{"compound": "MoSn3As6", "space_group": "R-3m, No. 166", "method": "r2SCAN+rVV10", "volume of the conventional unit cell (hexagonal axes) [Å³]": 687.3, "number of formula units Z": 3}
{"compound": "NbW3", "space_group": "P4/mmm", "method": "WC", "volume of the conventional unit cell [Å³]": 64.83, "number of formula units Z": 1}
{"compound": "MnCu2Zn8", "space_group": "P-1, No. 2", "method": "r2SCAN", "volume of the conventional unit cell [Å³]": 147.7, "number of formula units Z": 1}
{"compound": "ZrWSn2Se8", "space_group": "C2/m, No. 12", "method": "r2SCAN", "volume of the conventional unit cell (Z = 2) [Å³]": 640.7}
{"compound": "Al3B2Sb5", "space_group": "I-4m2, No. 119", "method": "PET-OMat-S (machine-learned potential)", "volume of the conventional unit cell [Å³]": 502.8, "number of formula units Z": 2}
{"compound": "Li2SO4·H2O", "space_group": "P21, No. 4", "method": "PBE", "volume of the conventional unit cell (20 atoms) [Å³]": 216.2}
{"compound": "GaSb", "space_group": "I-4m2, No. 119", "method": "r2SCAN", "volume of the conventional unit cell (Z = 2) [Å³]": 93.80}
{"compound": "CuNiAs2O7", "space_group": "P21, No. 4", "method": "PBE+U", "volume of the conventional unit cell (Z = 2) [Å³]": 298.3}
{"compound": "ZrSnO4", "space_group": "I41/a, No. 88", "method": "r2SCAN", "volume of the conventional unit cell [Å³]": 275.0, "number of formula units Z": 4, "volume per atom [Å³]": 11.46}
{"compound": "Li5NCl2", "space_group": "Immm, No. 71", "method": "r2SCAN", "volume of the conventional unit cell (16 atoms) [Å³]": 242.7}
{"compound": "NbMn3Te4", "space_group": "P-43m, No. 215", "method": "PET-OMat-S (machine-learned potential)", "volume of the conventional unit cell [Å³]": 234.6, "number of formula units Z": 1}
{"compound": "YAgSn", "space_group": "P-6m2", "method": "optB86b-vdW", "volume of the conventional unit cell (6 atoms) [Å³]": 140.1, "volume per atom [Å³]": 23.35}
{"compound": "PuCl2", "space_group": "P42/mnm, No. 136", "method": "r2SCAN+rVV10", "volume of the conventional unit cell (Z = 2) [Å³]": 181.7}
{"compound": "Cd2SeTe", "space_group": "Pmmn, No. 59", "method": "r2SCAN+SOC", "volume of the conventional unit cell [Å³]": 204.5, "number of formula units Z": 2}
{"compound": "CsCl-type TiIr", "method": "r2SCAN", "volume of the conventional unit cell [Å³]": 29.96, "number of atoms in the cell": 2, "volume per atom [Å³]": 14.98}
{"compound": "Sr2InAl", "space_group": "Amm2, No. 38", "method": "r2SCAN", "volume of the conventional unit cell [Å³]": 274.2, "number of formula units Z": 2, "volume per atom [Å³]": 34.28}
{"compound": "LiLaCu2O4", "space_group": "I4/mmm, No. 139", "method": "r2SCAN+U", "volume of the conventional unit cell (Z = 2) [Å³]": 191.8}
{"compound": "PbCd2SSe2", "space_group": "P3m1, No. 156", "method": "LDA", "volume of the conventional unit cell [Å³]": 136.0, "number of atoms in the cell": 6}
{"compound": "Yb3AsN", "space_group": "Pnma, No. 62", "method": "r2SCAN", "volume of the conventional unit cell [Å³]": 410.0, "number of formula units Z": 4}
{"compound": "Co3Pt2Ni3", "space_group": "P4mm, No. 99", "method": "EAM (force field)", "volume of the conventional unit cell [Å³]": 93.17, "number of formula units Z": 1}
{"compound": "LaTiO3", "space_group": "P3m1, No. 156", "method": "PBE", "volume of the conventional unit cell [Å³]": 67.33, "number of atoms in the cell": 5}
{"compound": "InGa3N4", "space_group": "Pm", "method": "GFN1-xTB (tight binding)", "volume of the conventional unit cell [Å³]": 111.2, "number of formula units Z": 1}
{"compound": "Ti2PbCN2", "space_group": "P3m1", "method": "MACE-MPA-0 (machine-learned potential)", "volume of the conventional unit cell (Z = 1) [Å³]": 78.27}
{"compound": "La4FeSb2S10", "space_group": "Pbcm, No. 57", "method": "PBEsol", "volume of the conventional unit cell [Å³]": 1457, "number of atoms in the cell": 68}